Computed values

LDA run on Nb4ZnSiC2 in P-6m2 finished: unit-cell volume = 111.0 Å³, number of atoms in the cell = 8
r2SCAN run on cubic magnesium hexafluorosilicate in Fm-3m, #225 finished: unit-cell volume = 391.4 Å³, number of atoms in the cell = 32
r2SCAN run on orthorhombic KAsS2 in P212121, #19 finished: unit-cell volume = 455.2 Å³, number of atoms in the cell = 16
r2SCAN+D3(BJ) run on SnPtS2Te2 in P2/m finished: unit-cell volume (Z = 1) = 154.6 Å³